Simulation summary

Tl2UO6 [P321] by r²SCAN => conventional cell volume 393.9 Å³, number of atoms in the cell 27
Sr2MgAl7 [P-4m2] by LDA => conventional cell volume (Z = 1) 217.1 Å³
LuScTa2O8 [P2] by SevenNet-l3i5 (machine-learned potential) => conventional cell volume 148.0 Å³, number of formula units Z 1, volume per atom 12.34 Å³
TiSi3O8 [Pmmm] by GGA-PBEsol => conventional cell volume 102.2 Å³, number of formula units Z 1
RbTe₂V₂ [#123] by r²SCAN+rVV10 => conventional cell volume (5 atoms) 136.5 Å³
Al₂InPo₄Tl [#124] by PET-MAD-S 1.6 (machine-learned potential) => conventional cell volume 552.4 Å³, number of atoms in the cell 16
SiBr2Cl2 [C2/c] by r²SCAN+rVV10 => conventional cell volume 608.6 Å³, number of atoms in the cell 20, volume per atom 30.43 Å³
Ba₂O₉PbZr₃ [#5] by HSE => conventional cell volume (Z = 2) 441.3 Å³, volume per atom 14.71 Å³
Ba₄Mn₃N₆ [#60] by r²SCAN => conventional cell volume 895.4 Å³, number of atoms in the cell 52
wurtzite InP [P63mc] by r²SCAN => conventional cell volume 102.9 Å³, number of formula units Z 2
CuZn2P2O8 [P-1] by HSE => conventional cell volume 146.3 Å³, number of atoms in the cell 13
CCa₄Fe₄N₃P₄ [#107] by HSE => conventional cell volume 429.6 Å³, number of formula units Z 2, volume per atom 13.43 Å³
CuNb₂Ru [#99] by PET-OMat-S (machine-learned potential) => conventional cell volume 62.88 Å³, number of atoms in the cell 4
AlN₃Sc₂ [#12] by GGA-PBEsol => conventional cell volume 246.5 Å³, number of atoms in the cell 24
InGaAl4P6 [C222] by SevenNet-l3i5 (machine-learned potential) => conventional cell volume 520.1 Å³, number of formula units Z 2
Ge₂LaPt₅ [#71] by r²SCAN => conventional cell volume (16 atoms) 284.5 Å³, volume per atom 17.78 Å³